First-principles data

crystal  space group  functional  remark  result
CrCa3N3  Cmcm  DFT-PBEsol  other calculations of this phase find no net moment  total magnetic moment per formula unit 0.80 μB
LuRbO2  R-3m  DFT (r2SCAN)  -  total spin moment 0.00 μB/formula unit
MnCuNaCl5  C2/c  r²SCAN+U+rVV10  -  magnetic moment 0.00 μB/formula unit
rhombohedral CrLaO3  -  r²SCAN+U  -  total moment μ_tot 0.00 μB per formula unit
Si2P2S  Cc  HSEsol  -  total spin moment 0.00 μB/formula unit
Sn3In4O12  R3  DFT (r2SCAN)  -  net magnetic moment 0.00 μB per formula unit
melilite-type V2ZnNa2O7  -  DFT (r2SCAN)  -  total magnetic moment per formula unit 0.00 μB
Ti3Ni3Ge2Si  P-62m  DFT (r2SCAN)  -  total magnetic moment per formula unit 0.31 μB